Calculated properties

Calculations on the (110) surface of SrCrO4 (P21/c) (no spin) with DFT-r2SCAN yield a surface IP of 7.43 eV.

Calculations on Y3Fe8Ni (R-3m) with DFT-r2SCAN yield a stiffness matrix element C$_{11}$ of 180 GPa, a stiffness matrix element C$_{12}$ of 58.6 GPa, a stiffness matrix element C$_{13}$ of 78.6 GPa, a stiffness matrix element C$_{33}$ of 204 GPa, a stiffness matrix element C$_{44}$ of 53.1 GPa and a stiffness matrix element C$_{14}$ of 5.1 GPa.

Calculations on Fr$_{3}$Rb$_{5}$H$_{8}$ (R-3m, #166) with r²SCAN+rVV10 yield a CBM effective mass of 0.50 m₀.

With DFT-r2SCAN, we obtain for lacunar spinel GaNb$_{4}$Se$_{8}$ (remark: has imaginary modes) a most negative phonon frequency of -200 cm-1 and an ω$_{max}$ of 296 cm-1.

With DFT-r2SCAN, we obtain for Zn$_{2}$GaAl$_{2}$ (C2/m, #12) a Fermi-level DOS projected onto Zn 3d orbitals (per eV per Zn atom) of 0.014, a Fermi-level DOS projected onto Ga 4s orbitals (per eV per Ga atom) of 0.11, a Fermi-level DOS projected onto Ga 4p orbitals (per eV per Ga atom) of 0.34 and a Fermi-level DOS projected onto Al 3p orbitals (per eV per Al atom) of 0.29.

Calculations on Rh$_{4}$PtB$_{2}$ (Ima2, #46) with DFT-r2SCAN yield a real dielectric function ε$_{1}$(633 nm) of -12 and an imaginary part of the dielectric function at 633 nm of 22.

Calculations on SrCa$_{3}$Al$_{2}$Ge$_{2}$O$_{12}$ (P-4m2, #115) with r²SCAN+rVV10 (remark: the magnetic order is undecided) yield a largest local moment of 0.07 Bohr magnetons, a spontaneous magnetization of 0.04 T, an absolute spin polarisation at the Fermi level of 6 % and an E(lowest non-FM order) − E(FM) of 1 meV per magnetic atom.

With r²SCAN+rVV10, we obtain for TlAgTeCl$_{6}$ (P312, #149) an average QTAIM charge of Tl of 0.79 e, an average QTAIM charge of Ag of 0.64 e, an average QTAIM charge of Te of 1.84 e and an average QTAIM charge of Cl of -0.54 e.

Calculations on YPtCuGa$_{2}$ (P4/nmm, #129) with DFT-r2SCAN yield a L* (CIELAB colour) of 81, a CIE a* of -1, a CIELAB yellow-blue coordinate b* of 16 and a C* value in CIELAB color space of 16.

Calculations on KNaZn$_{2}$Sb$_{2}$ (P-3m1, #164) with DFT-r2SCAN yield an average volume per atom of 28.4 Å³/atom.

Calculations on FeV$_{3}$O$_{8}$ (Cm, #8) with DFT-HSE06 yield a calculated minimum direct energy gap of 2.13 eV.

Calculations on F at the Te position in Cu$_{6}$NbVTe$_{8}$ (P-42m, #111) (site 4n at 0.25 0.25 0.37, in the growth that favours it most) with r²SCAN+rVV10 with HSE06 band edges yield a formation energy E$_{f}$ of the defect with charge +1 for a Fermi level at the top of the valence band of 1.87 eV and a formation energy E$_{f}$ of the defect with charge 0 for a Fermi level at the top of the valence band of 2.27 eV.

Calculations on Tm(OH)2Cl (Pnma) with r²SCAN+rVV10 (remark: 4f levels left out) yield a formation energy relative to the convex hull of 0.0 meV/atom and a density ρ of 5.89 g/cm^3.

Calculations on a-GeSbTeSe (atomic ratio Ge:Sb:Te:Se = 14:16:17:53) with r²SCAN+rVV10 (remark: a learned potential made the glass; its conductivities tend to be high) yield a minimum thermal conductivity κ$_{min}$ at room temperature from the Cahill model of 0.25 W/m-K, a κ$_{min}$ (Cahill-Pohl, high-T limit) of 0.25 W/m-K, a longitudinal sound velocity of 2.18 km/s and a shear sound velocity of 1.17 km/s.

With DFT-r2SCAN, we obtain for Eu$_{3}$YV$_{4}$O$_{16}$ (C222, #21) a N$_{V}$ (300 K) of 8.9e+20 cm⁻³, an E(VB) − E(VB−1) in the spin channel of the valence-band maximum of 0.00 eV and an energy distance to the opposite-spin VBM of 0.26 eV.

With r²SCAN+rVV10, we obtain for a-SiN$_{0.493}$ (ρ = 2.327 g/cm³) (remark: a learned potential made the glass; this method failed its lab check; its conductivities tend to be low) an Allen-Feldman thermal conductivity at 600 K of 0.930 W/m-K.

With r²SCAN with spin–orbit coupling, we obtain for BiSb$_{3}$Te$_{6}$ (R3m, #160) (remark: The undoped crystal's own electrons and holes change the coefficient by 10 μV/K or more up to 10¹⁹ per cm³ at 300 K, up to 10¹⁹ at 600 K and up to 10²⁰ at 900 K, and the second set's often at heavier doping and lower temperature too. Those values hang on the gap, and on giving electrons and holes the same relaxation time. r2SCAN usually makes a gap too narrow. HSE06 gives these bands a gap of 0.13 eV) an undoped thermopower at room temperature with ∇T along a of 131 μV K⁻¹ and an undoped thermopower at 600 K with ∇T along a of 56 μV K⁻¹.

With DFT-r2SCAN, we obtain for Zr$_{3}$AlC (Cmcm, #63) an electrical resistivity of a square nanowire 8 nm wide at room temperature (r2SCAN, with any SOC correction) of 26.7 μΩ-cm, a r2SCAN Drude scattering time τ of electrons at room temperature, including any SOC correction of 8.9 fs, a Ziman resistivity ρ$_{e}$-ph at T = 77 K (r²SCAN plus SOC correction, if any) of 5.13 μΩ-cm, a r2SCAN plasma energy including any spin-orbit correction of 3.76 eV, a relative increase in electron-phonon resistivity with temperature at room temperature in r²SCAN (spin-orbit correction included, if any) of 0.386 % per K and a maximum-to-minimum directional resistivity ratio of 4.39.

With ensemble Monte Carlo (on r²SCAN's valleys corrected by HSE06), we obtain for kesterite-type Ag2ZnGeS4 a relative decrease in electron velocity between the peak-velocity field and twice that field of 27 %, a maximum of the electron velocity–field curve of 1.65 10⁷ cm/s, a field E at which electron v$_{d}$ reaches 90% of v$_{max}$ of 37 kV/cm, a Monte Carlo electron mobility along the field of 590 cm²/(V s), a field E$_{p}$ at the maximum of the electron velocity-field characteristic of 51 kV/cm and an average energy per electron in an electric field of 20 kV/cm of 0.058 eV.

With DFT-r2SCAN, we obtain for Na$_{2}$GeTeO$_{6}$ (P-31c, #163) (at 300 K) a median speed of the phonons responsible for heat conduction along the easiest heat-flow direction of 2.8 km/s and a median phonon lifetime (heat-carrying modes, κ$_{max}$ direction) of 8.2 ps.

With DFT-r2SCAN, we obtain for Mg$_{2}$CoRuSb$_{2}$ (Ibam, #72) a Co NQCC (absolute value) of 30.2 MHz, a highest-frequency Co NQR line of 6.47 MHz, a V$_{zz}$ at the Ru nucleus of 1.64 ×10²¹ V/m², a (V$_{xx}$ − V$_{yy}$)/V$_{zz}$ at the Ru site of 0.68, a Ru NQCC (absolute value) of 18.2 MHz and a highest-frequency Ru NQR line of 5.09 MHz.

With G₀W₀@r²SCAN (with r²SCAN's spin-orbit coupling added), we obtain for yttrium zirconate pyrochlore a calculated E$_{g}$^dir (G0W0+SOC) of 4.96 eV and a calculated difference between the direct and fundamental band gaps (G0W0+SOC) of 0.02 eV.

With r²SCAN with spin–orbit coupling, we obtain for n-type carriers in Ag$_{2}$SnTeS$_{2}$ (Cmc2$_{1}$, #36) (remark: The undoped crystal's own electrons and holes change the coefficient by 10 μV/K or more up to 10¹⁸ per cm³ at 900 K, and the second set's often at heavier doping and lower temperature too. Those values hang on the gap, and on giving electrons and holes the same relaxation time. r2SCAN usually makes a gap too narrow. HSE06 gives these bands a gap of 1.06 eV) a (PF/τ)_max (600 K, abs(S) ≥ 100 μV/K) of 3.3 ×10¹⁰ W/(m K² s) and a (PF/τ)_max (900 K, abs(S) ≥ 100 μV/K) of 7.3 ×10¹⁰ W/(m K² s).

With DFT-r2SCAN, we obtain for VNi$_{12}$AuZn$_{2}$(111) (I4/mmm, #139) a γ$_{surf}$ of 1.98 J/m2.